Simulation summary

Compound; Symmetry; System; Functional; Remark; Result
Mg4MnSe5; I-4, No. 82; -; r2SCAN+rVV10; -; "ΔE_hull 31 meV atom⁻¹; cohesive energy 3.76 eV/atom; crystal density 3.52 g/cc"
Ni2AuAl; P4/mmm; -; DFT (PBEsol); doubtful: the average over energy may be far from the value at the Fermi level itself, and can even change the other way; "D(E) averaged from about 0.2 eV below to about 0.2 eV above EF 0.395 states/eV per atom; average Fermi velocity 2.457 10⁵ m/s"
TlAlMo2O8; P-3m1, No. 164; -; HSE06+BSE; -; "binding energy of the first direct exciton 2.006 eV; energy of the lowest optically active exciton 3.817 eV; BSE refractive index at 589 nm 2.010"
NiIr2O6; P42/mnm, No. 136; -; r2SCAN+U; -; "principal EFG component Vzz at the Ni site 0.58 ×10²¹ V/m²; Ni quadrupolar coupling magnitude 2.29 MHz; position of the highest-frequency peak in the nickel NQR spectrum 1.16 MHz"
BaSr2Pt2; P4/mbm, No. 127; -; r2SCAN meta-GGA; -; "unscreened Drude plasma energy 2.00 eV; smallest principal value of unscreened ħω_p 1.78 eV; lowest bulk plasmon energy 6.47 eV; absorptance averaged over the solar spectrum in the opaque limit 51 %; daylight transmittance of a 10 nm film 30 %; hyperbolic bandwidth 0.00 eV"
SrPbTa2O7; C2; -; SCAN; doubtful: it includes the strain energy of another functional's geometry; ΔE_mix vs. C2/m Sr2Ta2O7 and C2/m Pb2Ta2O7 -2.672 meV atom⁻¹
ordered TaW0.5Mo0.5; P4mm, No. 99; (110) facet, 9.0 Å film; r2SCAN meta-GGA; -; "average distance from each atom to its closest neighbor 2.697 Å; distance between the top and bottom atomic planes of the slab 6.783 Å; minimum distance between any two atoms 2.639 Å"
Zn2SnSiN4; Pmn21, No. 31; at 600 K; r2SCAN meta-GGA; -; "κph ∥ a 17 W/mK; κL along b 14 W/mK; c-axis phonon thermal conductivity kph 18 W/mK"
Cu2CdSiS2Se2; C2, No. 5; -; DFT (PBEsol); -; bulk modulus B 77 GPa
BaMnO(BO3); Pnma, No. 62; -; r2SCAN+U; -; "elastic constant C11 138 GPa; elastic constant C12 73.5 GPa; elastic constant C13 48.6 GPa; elastic constant C22 184 GPa; elastic constant C23 62.5 GPa; elastic constant C33 156 GPa"
Ba3V2S8; R-3m, No. 166; -; r2SCAN+rVV10; -; energy separation between the two highest valence bands 0.05 eV
BaReH9; P63/mmc, No. 194; (10-12) facet, top layer H, then 2 H and 2 H; r2SCAN meta-GGA; -; γ_surf 0.37 J/m²
Ra2CeNbO6; C2/m, No. 12; -; r2SCAN+U; -; "magnitude of the Ce spin magnetic moment with spin-orbit coupling 0.92 μB; net μ_spin (SOC) 0.99 μB per formula unit"
Bi2OSe2; Cmc21, No. 36; at 300 K; r2SCAN+rVV10; -; "grain-interior phonon thermal conductivity parallel to a at 100 nm grain size 1.2 W/mK; lattice thermal conductivity along the b axis within a single 100 nm grain 0.55 W/mK; κL ∥ c (within one 100 nm grain) 0.53 W/mK"
Co3AuSn2; P-3m1; -; DFT (PBEsol); -; magnetization M 0.31 μB per atom
Cd2HfSnO6; R3, No. 146; -; DFT-LDA; -; "reciprocal of the direction-averaged inverse hole effective mass 2.520 m_0; maximum zone-centre phonon frequency ω_max of the modelled cell 749.9 cm⁻¹; ΔE_mix vs. R3c CdSnO3 and R3c CdHfO3 -2.770 meV atom⁻¹"